Compound & Space group & System & Functional & Binding energy (Fermi level in the middle of the gap, energy released on pairing) [eV] \\
\hline
HfO2 & Pca21 & Mg on Hf's site next to a vacancy of O & HSE & 1.59 \\